Computed values

[DFT-r2SCAN] YPdGe3 [Cmmm]: intraband plasma frequency = 4.28 eV, √⟨v_F²⟩ = 7.45 ×10⁵ m/s, ρ_0 × λ = 21.4 ×10⁻¹⁶ Ω m², smallest intraband plasma frequency = 2.39 eV, largest principal plasma frequency = 5.06 eV, ρλ along the most favorable axis = 15.2 ×10⁻¹⁶ Ω m²
[DFT-r2SCAN] Ho3Ir [No. 62]: intraband plasma frequency = 1.90 eV, √⟨v_F²⟩ = 2.03 ×10⁵ m/s, ρ_0 × λ = 30.9 ×10⁻¹⁶ Ω m², smallest intraband plasma frequency = 1.83 eV, largest principal plasma frequency = 2.02 eV, ρλ along the most favorable axis = 29.8 ×10⁻¹⁶ Ω m²